{"formula": "Sr₁₅AcBiCr₁₅O₆₄", "sg": "P1", "xc": "r²SCAN", "formation enthalpy [eV atom⁻¹]": -2.51}
{"formula": "Ca₂Mg(CO₃)₃", "sg": "P31c", "case": "(10-10)-oriented surface", "xc": "r²SCAN", "specific surface energy [J/m²]": 0.74}
{"formula": "RbHf₂N₃", "sg": "I4/mmm", "case": "neutral N-site vacancy, N-rich", "xc": "r²SCAN", "formation energy [eV]": 4.30}
{"formula": "ScZrB4", "sg": "Immm", "xc": "r²SCAN", "first-neighbor distance r(B–B) [angstrom]": 1.82, "Sc–B nearest-neighbor distance [angstrom]": 2.53, "Zr–B nearest-neighbor distance [angstrom]": 2.54}
{"formula": "V₄GaGe", "sg": "P4/mmm", "case": "+1% biaxial strain in the (001) plane", "xc": "r²SCAN", "lattice parameter a [angstrom]": 3.184, "lattice parameter c [angstrom]": 8.137, "density [g cm⁻³]": 6.966, "average nearest-neighbour interatomic distance [angstrom]": 2.597, "min. V–1NN distance [angstrom]": 2.571, "distance from vanadium to the furthest atom in its first coordination sphere [angstrom]": 3.184}
{"formula": "FeSb₂O₃Br₂", "sg": "P-1", "xc": "r2SCAN+U+rVV10 shifted to the HSE06 gap", "principal refractive index at 589 nm (axis inclined 32° to c)": 2.15, "principal refractive index at 589 nm (22° from b)": 2.29, "refractive index at 589 nm for light polarized at 29° to a": 2.46}
{"formula": "Ga₈P₃As₃Sb₂", "sg": "Amm2", "case": "Cd replacing Ga (next to 4 As), 1 in 16", "xc": "HSE06", "calculated largest eigenvalue gap in the neighborhood of the Fermi level [eV]": 0.883, "calculated HOMO-LUMO gap [eV]": 0.000}
{"formula": "K₂GeBr₄", "sg": "Fdd2", "xc": "r2SCAN+rVV10", "hole effective mass along [100] [m_e]": 8.8, "hole effective mass along the b axis [m_e]": 9.0, "hole effective mass along the c axis [m_e]": 10}
{"formula": "NbFeGe₂", "sg": "P4/nmm", "xc": "r²SCAN", "K0 [GPa]": 155}
{"formula": "EuZnB₅O₁₀", "sg": "P2₁/c", "xc": "r2SCAN shifted to the HSE06 gap", "static refractive index n(0)": 1.76, "ε∞": 3.10, "optical constant n at 589 nm": 1.80, "Δn (long-wavelength limit)": 0.027, "refractive-index anisotropy at 589 nm": 0.029, "νd": 17}
{"formula": "W₄Cu", "sg": "I4/mmm", "xc": "EAM (force field)", "remark": "doubtful: it relaxed to a cell whose proportions differ from the given one's by over 8%; without LO-TO splitting", "highest phonon wavenumber at q = 0 (without LO–TO splitting) [1/cm]": 214}
{"formula": "SnSi₃", "sg": "R3m", "case": "+1.6% biaxial strain in the (0001) plane", "xc": "B1WC", "calculated min. direct gap [eV]": 0.946}
{"formula": "Ba₄Bi₂O", "sg": "P2₁/m", "xc": "r2SCAN + SOC", "remark": "The undoped crystal's own electrons and holes change the coefficient by 10 μV/K or more up to 10¹⁸ per cm³ at 600 K and up to 10¹⁹ at 900 K, and the second set's often at heavier doping and lower temperature too. Those values hang on the gap, and on giving electrons and holes the same relaxation time. r2SCAN usually makes a gap too narrow. HSE06 gives these bands a gap of 0.61 eV", "conductivity-to-relaxation-time ratio (undoped, most conductive direction, 300 K) [×10¹⁸ per Ω m s]": 7.6e-06, "conductivity-to-relaxation-time ratio (undoped, most conductive direction, 600 K) [×10¹⁸ per Ω m s]": 0.0092, "conductivity-to-relaxation-time ratio (undoped, most conductive direction, 900 K) [×10¹⁸ per Ω m s]": 0.13, "second-largest principal value of intrinsic σ/τ at 300 K [×10¹⁸ per Ω m s]": 6.1e-06, "second-largest principal value of intrinsic σ/τ at 600 K [×10¹⁸ per Ω m s]": 0.0090, "second-largest principal value of intrinsic σ/τ at 900 K [×10¹⁸ per Ω m s]": 0.12}
{"formula": "orthorhombic LuGaO₃", "xc": "HSE06", "calculated min. direct gap [eV]": 5.715}
{"formula": "AuCl3", "sg": "P21/c", "case": "+4.5% shear strain between [001] and [010]", "xc": "HSE06+D3(BJ)", "strong-absorption onset (α = 10 μm⁻¹) [eV]": 2.806, "optical reflectivity at a wavelength of 589 nm [%]": 16.86, "optical constant n at 589 nm": 2.393, "absorption index k at 589 nm": 0.000, "optical constant n at 193 nm": 0.935, "absorption index k at 193 nm": 0.230}
{"formula": "TiCoSb (110) (F-43m) grown on AlInP₂ (100) (P-4m2) [zincblende (110)]", "xc": "r2SCAN+rVV10 with HSE06 band edges", "hole barrier from the film into the substrate [eV]": 0.93, "electron barrier from the substrate into the film [eV]": 0.15}